Simulation summary

yttrium indium silicide Y2InSi (Amm2, No. 38) by PBEsol → unit cell volume (8 atoms) 193.6 Å³, volume per atom 24.20 Å³